Calculated properties

At the r²SCAN+rVV10 level, NbTeSI2 (#2) shows a volume of the unit cell (10 atoms) of 312.6 Å³.